First-principles data

When PbHfO3 in R3m is calculated with HSE06 with spin-orbit coupling, the HSE06 Rashba coefficient αR at the VBM is 0.39 eV Å, the overall single-axis fraction of the CBM spin texture (HSE06) is 36 %, the Eg^dir − Eg (HSE06+SOC) is 0.00 eV, the HSE06 overall share of valence-band-edge spins along a single axis is 50 % and the valence-band-edge valley splitting calculated with HSE06 is 0.000 meV.
When SrCaZnBiAs in No. 36 is calculated with HSE06 with spin-orbit coupling, the HSE06 Rashba coefficient αR at the VBM is 2.24 eV Å, the overall single-axis fraction of the CBM spin texture (HSE06) is 100 %, the Eg^dir − Eg (HSE06+SOC) is 0.02 eV, the HSE06 overall share of valence-band-edge spins along a single axis is 88 % and the valence-band-edge valley splitting calculated with HSE06 is 0.000 meV.
We ran HSE06 with spin-orbit coupling on AuSH in No. 39 and found that its HSE06 Rashba coefficient αR at the VBM is 0.12 eV Å, its overall single-axis fraction of the CBM spin texture (HSE06) is 93 %, its Eg^dir − Eg (HSE06+SOC) is 0.14 eV, its HSE06 overall share of valence-band-edge spins along a single axis is 99 % and its valence-band-edge valley splitting calculated with HSE06 is 0.000 meV.